NaSbBr4 (space group P2/c, No. 13), neutral Br vacancy, bromine chemical potential at its upper limit by r2SCAN+rVV10 -> formation energy E_f 2.17 eV
Pb3CdSe4 (space group C2/m) by PET-OMAD-S (machine-learned potential) -> bulk modulus K 52 GPa
CoBO3 (space group Ama2) by HSE06 hybrid DFT -> calculated lowest direct bandgap 2.72 eV
LiNb8O10 (space group I41/amd, No. 141) by r2SCAN meta-GGA -> lightness in the CIE L*a*b* color space 63, color coordinate a* 1, CIELAB b* (+ yellow, − blue) -6, chroma in the CIE L*a*b* colour space 6
β-AgVO3 (space group Cm), Ag vacancy, site 2a at 0.3 0 0.91 by r2SCAN with HSE06 band edges (remark: further charges may be stable) -> ZPL energy for electron capture by the 0 charge state 2.30 eV, Franck–Condon shift for electron capture at charge 0 0.44 eV, average phonon energy ⟨ħω⟩ for electron trapping at a defect of charge 0 63 meV, Huang–Rhys factor S (lower bound, electron capture, q = 0) 6.9, classical barrier for nonradiative electron capture in the 0 charge state 1.97 eV, photoluminescence peak energy for radiative recombination of a conduction-band electron with the defect in charge state 0 1.86 eV
PtFe2Pd (space group P4/mmm, No. 123) by HSE06 hybrid DFT (remark: doubtful: the run may have ended in a false, metastable or unconverged electronic or spin state) -> N(E) within ~0.4 eV of E_F 0.428 states/eV per atom, spin polarization P close to the Fermi level -51.47 %, maximum zone-centre vibrational frequency of the computational cell 242.7 1/cm
SrPdGe2Si (space group I4mm, No. 107) by r2SCAN meta-GGA -> E_f -0.55 eV per atom
YCuAg2 (space group Cmcm, No. 63) by r2SCAN meta-GGA -> principal component of the electric field gradient at the silver site -5.45 ×10²¹ V/m², silver electric field gradient (EFG) asymmetry parameter 0.63
Y2Mo3O12 (space group Pba2, No. 32), O vacancy, 4c site (0.01, 0.37, 0.43), most favorable growth conditions for this defect by r2SCAN with HSE06 band edges (remark: further charges may be stable) -> defect formation energy ΔH_D,q (q = +2, E_F = E_V) -4.09 eV, defect formation energy ΔH_D,q (q = +1, E_F = E_V) -1.19 eV, defect formation energy ΔH_D,q (q = 0, E_F = E_V) 3.00 eV
C16H13Cl2FN2OS (space group P-1, No. 2) by r2SCAN+rVV10 -> calculated lowest direct bandgap 2.55 eV
PdF4 (space group Fdd2, No. 43), F vacancy, Wyckoff position 16b (0.11, 0.09, 0.78), chemical potentials fixed by the host's decomposition products by r2SCAN with HSE06 band edges -> ΔH_f (E_F = E_VBM + E_g/2) 0.65 eV
SrLa2RhO6 (space group P21/c) by r2SCAN shifted to the HSE06 gap -> n(0) 2.28, optical permittivity ε_opt 5.20, optical constant n at 589 nm 2.36, Δn(λ → ∞) 0.090, double refraction for 589 nm light 0.542, direct absorption onset at α = 1 μm⁻¹ 1.88 eV
C8H16Cl2N2OPtS (space group P-1) by r2SCAN+rVV10 -> electron effective mass for density of states calculations 11 mₑ, effective density of states in the conduction band at 300 K 9.7e+20 cm⁻³, splitting between the lowest and second-lowest conduction bands 0.00 eV, m_h* 11 mₑ, valence-band density-of-states effective mass 8.9 mₑ, effective density of states in the valence band at 300 K 6.7e+20 cm⁻³
LiNd2HO3 (space group Immm, No. 71) by r2SCAN shifted to the HSE06 gap (remark: 4f levels left out) -> direct absorption onset at α = 1 μm⁻¹ 4.16 eV, calculated excess of the optical onset over the energy gap 1.09 eV, direct absorption onset at α = 10 μm⁻¹ 5.02 eV, coefficient of direct absorption for 589 nm light 0.00 per μm, ideal PCE at 0.5 μm absorber thickness (direct transitions only) 0.0 %
NiAs-type BeTe (space group P63/mmc, No. 194) by r2SCAN meta-GGA -> average imaginary part of the interband relative permittivity (800–2500 nm) 1.0
CoRhIr (space group Imm2, No. 44) by r2SCAN meta-GGA -> imaginary dielectric function ε_2 (interband only) at 3 eV 17, imaginary dielectric function ε_2 (interband only) at 5 eV 5.7
Sr2Pt4Si2As (space group I-4m2, No. 119) by r2SCAN meta-GGA -> Sr 4d PDOS at E_F (states/eV/Sr atom) 0.16, Pt 5d PDOS at E_F (states/eV/Pt atom) 0.32, Si 3p PDOS at E_F (states/eV/Si atom) 0.36, As 4s PDOS at E_F (states/eV/As atom) 0.011, As 4p PDOS at E_F (states/eV/As atom) 0.33
Lu(OH)2Cl (space group Pnma) by r2SCAN+rVV10 -> principal component of the electric field gradient at the lutetium site 16.0 ×10²¹ V/m², lutetium electric field gradient (EFG) asymmetry parameter 0.04, Lu NQCC (absolute value) 1347 MHz, maximum lutetium nuclear quadrupole resonance (NQR) frequency 289 MHz, principal component of the electric field gradient at the chlorine site -5.46 ×10²¹ V/m², chlorine electric field gradient (EFG) asymmetry parameter 0.52
Na3NpO4(OH)2 (space group Fdd2, No. 43), n-type carriers by r2SCAN+SOC (remark: The undoped crystal's own electrons and holes change the coefficient by 10 μV/K or more up to 10²⁰ per cm³ at 900 K, and the second set's often at heavier doping and lower temperature too. Those values, of which some even have their sign reversed, hang on the gap, and on giving electrons and holes the same relaxation time. r2SCAN usually makes a gap too narrow. HSE06 gives these bands a gap of 3.14 eV; The electrons are so heavy that they may hop rather than move in bands, which the calculation assumes) -> thermoelectric power at 600 K and a carrier density of 1e+19 cm⁻³ -618 μV K⁻¹, thermoelectric power at 600 K and a carrier density of 1e+20 cm⁻³ -419 μV K⁻¹, thermoelectric power at 600 K and a carrier density of 1e+21 cm⁻³ -214 μV K⁻¹
Ag2CuInS4 (space group I-42m, No. 121), biaxially strained by -0.8% in the (001) plane by r2SCAN meta-GGA -> V/N 21.8 Å³/atom
HgCl2 (space group P3m1) by DFT-LDA -> E_f -0.80 eV per atom; vs expt.: HgCl2 (Pnma): formation enthalpy = -224.3 kJ/mol, or -0.7749 eV/atom (298.15 K)
NaInO2 (space group R-3m, No. 166) by r2SCAN meta-GGA -> distance to the convex hull 0.0 meV per atom, cohesive energy E_c 4.17 eV per atom, density 5.70 g/cm³
MgGeAs2 (space group I-42d, No. 122) by diffusion Monte Carlo on cohesion (with LDA's fixed nodes) -> DMC cohesive energy 3.13 eV per atom
ilmenite FeTiO3 (space group R-3) by rVV10 -> μ_spin(Fe) 3.35 Bohr magnetons; vs expt.: ordered moment = 4 μB (for Fe, approximate, neutron diffraction)
Li6MoN4 (space group P42/nmc, No. 137), absolute temperature 300 K by r2SCAN meta-GGA -> lattice thermal conductivity κ_L in the a direction 10 W/(m·K), b-axis lattice thermal conductivity 10 W/(m·K), lattice thermal conductivity along [001] 9.7 W/(m·K)
HgZn3S4(010) slab (space group Pmn21, No. 31), outermost layer HgZnS, subsurface S, from the bulk band edges by r2SCAN meta-GGA -> valence band maximum below the vacuum level 6.13 eV
V3MoS8 (space group Cm, No. 8), absolute temperature 300 K by r2SCAN+rVV10 -> median free path of the heat carriers 78 nm, median phonon group velocity (heat-carrying modes) 3.7 km s⁻¹, median τ of heat-carrying phonons 17 ps
BaLa2O4 (space group Fd-3m, No. 227), native Ba interstitial, under the most favorable growth conditions for the defect by r2SCAN with HSE06 band edges (remark: further charges may be stable) -> ΔH_f (E_F = E_VBM + E_g/2) -0.05 eV
Nb2SSe3 (space group P3m1, No. 156) by DFT-LDA -> N(E) within ~0.2 eV of E_F 0.930 states/eV per atom
RbSnP (space group P63mc, No. 186) by r2SCAN+rVV10 -> band center ε_3p − E_VBM of occupied P states -2.63 eV
lithium tantalate (11-20) with a Bi2Se3O10(11-1) overlayer by r2SCAN+rVV10 with HSE06 band edges -> VBO (Bi2Se3O10 − LiTaO3) 0.379 eV
D03 Fe3Si(111) slab, outermost layer Fe, subsurface Si by r2SCAN meta-GGA -> WF 3.83 eV